Hf10C9 (space group P-1)
functional: r2SCAN
volume: 13.2 Å³/atom

FeNbO4 (space group C2/m), absolute temperature 600 K
functional: r²SCAN+U
lattice thermal conductivity (a): 4.0 W/(m K)
lattice thermal conductivity (b): 5.6 W/(m K)
lattice thermal conductivity (c): 3.8 W/(m K)

pyrite-type RhSe2 (space group Pa-3), (110) surface, ending in half a plane of Se over RhSe and Se
functional: r2SCAN
outer atoms move out from slab middle (Se): -0.11 Å

SrSnS2 (001) surface (space group P21/c), S termination above Sn, from the bulk band edges
functional: r²SCAN+rVV10
surface ionization energy: 4.29 eV

MgAsP (space group I212121), 1 + 1 superlattice
functional: SG4
hole mass (harmonic mean over directions): 0.271 m_e
shear modulus (Hill average): 16.59 GPa
Young's modulus (Hill average): 43.84 GPa
highest zone-centre vibration of the computed cell: 383.4 cm⁻¹
Poisson's ratio (Hill average): 0.321
longitudinal speed of sound in a polycrystal: 4.379 km/s

IrRh7 (space group Fm-3m), neutral V(Rh) (next to 2 Ir and 10 Rh), 32-atom supercell
functional: PBEsol
density of states within about 0.4 eV of the Fermi level: 1.322 states/eV per atom

CaMgZnF6 (space group P-31c)
functional: r2SCAN
electronic permittivity: 2.10
ionic permittivity: 4.30
refractive index: 1.45
birefringence: 0.016
reflectance below the gap: 0.034
electronic polarisability: 7.33 Å³ per formula unit

ScAgF4 (space group P4/mmm)
functional: PBEsol
volume: 12.5 Å³/atom

Y3Au3Sb4 (space group I-43d), Ba on Au's site
functional: HSE06
remark: further charges may be stable
transition level above valence band (+1/0): 0.97 eV
transition level below conduction band (+1/0): 0.00 eV

Sc4Ir5Al (space group P4/mmm)
functional: r2SCAN
interband ε2 (3 eV): 7.4
interband ε2 (5 eV): 17

ZrNbO4F (space group P2221)
functional: r2SCAN
volume: 13.3 Å³/atom

Y2Rh3Pt (space group R-3m)
functional: r2SCAN
field gradient Vzz (Y): -0.12 ×10²¹ V/m²
field gradient's asymmetry (Y): 0.00
field gradient Vzz (Rh): -6.88 ×10²¹ V/m²
field gradient's asymmetry (Rh): 0.14